First-principles data

Ce2PuO6 [P-3m1] by r2SCAN -> E above hull 3 meV/atom, density 8.60 g/cm^3, formation energy with SOC -3.687 eV atom⁻¹
Sc2HfN [Immm], +2.4% biaxial strain in the (001) plane by PET-OMat-S (machine-learned potential) -> lowest optical-branch frequency at the BZ center (negative for an imaginary mode) 139.8 cm-1
Ca₄Cu₅O₁₀ [No. 67] by r2SCAN -> electron density-of-states effective mass 3.4 m₀, effective conduction band density of states (300 K) 1.6e+20 per cm³, CB1–CB2 separation within the CBM spin channel 0.00 eV, effective mass of holes 3.3 m₀, hole DOS effective mass 7.8 m₀, effective DOS Nv (T = 300 K) 5.4e+20 per cm³
Ba₁₀As₄O₃ [No. 139] by r²SCAN+rVV10 -> average QTAIM charge of Ba 1.22 e, average QTAIM charge of As -1.94 e, average QTAIM charge of O -1.49 e
film of cubic AuZn(110) on hexagonal BN(0001), fit 2 by r²SCAN+rVV10 (remark: this method failed a lab check: work of separation) -> interface separation energy 0.443 J m-2
zinc-blende beryllium polonide by r2SCAN (remark: signs depend on the cell's orientation) -> d14 coefficient -7.3 pC/N
AgAu₂Zn₂ [No. 12] by r2SCAN (remark: metallic, and in good metals electrons carry most of the heat) -> bulk-to-shear modulus ratio 4.25, longitudinal elastic wave velocity (vl) 3.52 km s⁻¹, shear wave velocity 1.49 km s⁻¹, Debye-averaged speed of sound 1.68 km s⁻¹, Debye characteristic temperature 199 K, theoretical minimum κL 0.57 W m⁻¹ K⁻¹
Na₂LaSbS₄ [No. 74] by r2SCAN -> electron effective mass along [100] 0.21 m₀, electron m* (∥ c) 0.74 m₀, electron effective mass along [010] 0.87 m₀
Rh4IrZn5 [P4/mmm] by r2SCAN -> ΔEf -0.38 eV atom⁻¹
amorphous Al₀.₇₃Si₀.₂₇O₁.₆₃₅ by r²SCAN+rVV10 (remark: a learned potential made the glass) -> density 2.92 g/cm^3
SrMg₂Al [No. 63] by r2SCAN -> spectral width of the indefinite-permittivity range 0.00 eV, mean imaginary part of the interband dielectric function from 800 to 2500 nm 27
La3Ni2Rh2Ge4 [Immm] by r2SCAN -> NN Ni–Ge separation 2.39 angstrom, NN Rh–Ge separation 2.49 angstrom, NN La–Ge separation 3.12 angstrom, NN La–Ni separation 3.21 angstrom
Li₃Ni₂RuO₆ [No. 12], 99Ru Mössbauer spectrum by r2SCAN -> Ru isomer shift δ (vs. Ru metal) 0.03 mm/s, quadrupolar coupling constant at the Ru nucleus -0.12 mm/s, EFG tensor eigenvalue Vzz for Ru -1.51 ×10²¹ V/m², quadrupole asymmetry parameter for ruthenium 0.68
antifluorite dipotassium telluride by r²SCAN+D3 -> ΔEf -1.23 eV atom⁻¹
LaPt₄Al₃ [No. 166] by r2SCAN -> theoretical band-gap energy 0.00 eV
CdInPSe [R3m], Mn on In's site by the study of a defect in HSE06 (with r²SCAN+rVV10's lattice and size correction) -> acceptor transition level of the defect above the valence band maximum (HSE06) 0.38 eV, HSE06 ionization energy of the deepest defect level, measured from the nearer band edge 0.38 eV
RbCuMnTe₂ [No. 119], +2.4% uniaxial strain along [001] by HSE06 -> volume 30.5 Å^3/atom
K₂TiH₆ [No. 189] by HSE06 -> bulk elastic modulus 42 GPa
ordered Mg₀.₅Zn₀.₅S₀.₇₅Te₀.₂₅ [No. 38], at 2 GPa by HSE06 -> lowest optical-branch frequency at the BZ center (negative for an imaginary mode) 50.36 cm-1
MgPd₃Pt₂ [No. 164] by LDA (VWN) -> density of electronic states g(E) within roughly 0.2 eV on either side of the Fermi level 0.883 states/eV per atom
KCaVO₄ [No. 33] by HSE06 -> theoretical band-gap energy 5.61 eV
Nb₄Mn₃Fe [No. 47] by r2SCAN -> volume 14.3 Å^3/atom
HfAu2 [I4/mmm], (101) surface, ending in Au over Hf by r2SCAN -> γ_surf 1.81 J m-2
Cs₂Ca₂BiAs [No. 99] by r²SCAN+rVV10 -> E above hull 14 meV/atom, atomisation energy per atom 2.92 eV atom⁻¹, density 4.33 g/cm^3, formation energy with SOC -0.979 eV atom⁻¹
Ac2CoFeO6 [P4/mmm] by r²SCAN+U -> EFG tensor eigenvalue Vzz for Ac 4.90 ×10²¹ V/m², quadrupole asymmetry parameter for actinium 0.81
VAlGe [P4/nmm] by r2SCAN -> V 3d electron count per atom (filled states) 4.1, centroid of the occupied V 3d PDOS (EF = 0) -2.29 eV, Al 3p electron count per atom (filled states) 2.0, centroid of the occupied Al 3p PDOS (EF = 0) -5.06 eV, Ge 4s electron count per atom (filled states) 1.3, centroid of the occupied Ge 4s PDOS (EF = 0) -9.78 eV
ZrPd₆Zn [No. 123] by r2SCAN -> Zr 4d contribution to N(EF) in states per eV per Zr atom 0.49, Pd 4d contribution to N(EF) in states per eV per Pd atom 0.66, Zn 3d contribution to N(EF) in states per eV per Zn atom 0.013
La₂Y₃Rh₂ [No. 12] by r2SCAN -> La 5d contribution to N(EF) in states per eV per La atom 1.18, La 4f contribution to N(EF) in states per eV per La atom 0.10, Y 4d contribution to N(EF) in states per eV per Y atom 0.82, Rh 4d contribution to N(EF) in states per eV per Rh atom 0.19
K₂CdSiTe₄ [No. 42] by HSE06 -> ΔEf -0.69 eV atom⁻¹
SrZnC [No. 12] by r2SCAN -> ΔEf -0.15 eV atom⁻¹
ordered AgFeTe₀.₅S₁.₅ [No. 5] by PBEsol (remark: not the ground state; doubtful) -> density of electronic states g(E) within roughly 0.2 eV on either side of the Fermi level 0.694 states/eV per atom
trizinc diarsenate [No. 14], interstitial As, in the growth that favours it most by r²SCAN with HSE06 band edges -> energy of formation for net charge +3 with the electron chemical potential at the VBM -4.90 eV, energy of formation for net charge +1 with the electron chemical potential at the VBM 1.22 eV, energy of formation for net charge 0 with the electron chemical potential at the VBM 5.55 eV